We ran r2SCAN+U on CaCo₂O₄ (#227) and found that its unit cell volume is 598.1 Å³ and its number of formula units Z is 8.

When rock-salt ScN (Fm-3m) is calculated with PBE, the conventional cell volume is 91.49 Å³, the number of atoms in the cell is 8 and the volume per atom is 11.44 Å³.

We ran r2SCAN+rVV10 on LiZn₃In₅Te₂Se₉ (#5) and found that its unit cell volume is 4421 Å³ and its number of formula units Z is 8.

We ran HSEsol on CaInVF₆ (#149) and found that its cell volume is 158.1 Å³ and its number of atoms in the cell is 9.

We ran r2SCAN+rVV10 on ordered Sn₂SiTe₀.₂₅Se₁.₂₅S₂.₅ (#1) and found that its cell volume is 728.3 Å³ and its number of atoms in the cell is 28.

When AgScCdAl (Pmmm) is calculated with PET-MAD-S 1.6 (machine-learned potential), the conventional cell volume is 76.85 Å³, the number of atoms in the cell is 4 and the volume per atom is 19.21 Å³.

We ran r2SCAN on ordered Sn₀.₂₅Ge₀.₅Si₀.₂₅ (#15) and found that its cell volume V is 792.3 Å³ and its number of atoms in the cell is 32.

We ran r2SCAN+U on α-Na₃UO₄ and found that its conventional cell volume (Z = 2) is 217.9 Å³.

When SrAl₄ (#139) is calculated with r2SCAN, the unit cell volume (Z = 2) is 221.9 Å³ and the volume per atom is 22.19 Å³.

When NbWSe₄ (#187) is calculated with GFN1-xTB (tight binding), the cell volume is 109.9 Å³ and the number of formula units Z is 1.

We ran PBEsol on Y₂AuSn (#38) and found that its volume of the unit cell (8 atoms) is 201.0 Å³.

When LuBiO₃ (#161) is calculated with HSE06, the volume of the conventional unit cell (hexagonal axes, Z = 6) is 472.2 Å³.

We ran r2SCAN on rock-salt EuS (#225) and found that its unit cell volume is 202.6 Å³ and its number of atoms in the cell is 8.

When CaPdAl2Ge (Fmm2) is calculated with PBEsol, the conventional cell volume (Z = 4) is 373.8 Å³.

When Al₃P₂As (#25) is calculated with r2SCAN, the volume of the conventional unit cell (Z = 2) is 256.0 Å³ and the volume per atom is 21.34 Å³.

When Ta3Nb2Ru (Imma) is calculated with r2SCAN, the conventional cell volume (24 atoms) is 410.6 Å³.

We ran r2SCAN on chalcopyrite CuAlTe₂ and found that its unit-cell volume is 440.8 Å³ and its number of atoms in the cell is 16.

We ran PET-OMat-S (machine-learned potential) on Fe7Mn (Pmmm) and found that its volume of the unit cell (Z = 1) is 90.42 Å³ and its volume per atom is 11.30 Å³.

When TiSi₄C₅ (#156) is calculated with vdW-DF-cx, the unit-cell volume (10 atoms) is 109.2 Å³.

We ran r2SCAN on AsNbO₄ (#88) and found that its unit cell volume is 269.2 Å³, its number of formula units Z is 4 and its volume per atom is 11.22 Å³.

When Sn₂P₂Se₆ (#14) is calculated with rev-vdW-DF2, the unit-cell volume is 506.2 Å³, the number of atoms in the cell is 20 and the volume per atom is 25.31 Å³.

We ran r2SCAN on MgPb₂S₂Se (#107) and found that its cell volume V is 305.0 Å³ and its number of atoms in the cell is 12.

We ran r2SCAN on CuZn₂AlS₄ (#121) and found that its unit cell volume (16 atoms) is 303.4 Å³ and its volume per atom is 18.96 Å³.

We ran MACE-MPA-0 (machine-learned potential) on FeNiB (#46) and found that its volume of the unit cell is 107.1 Å³ and its number of formula units Z is 4.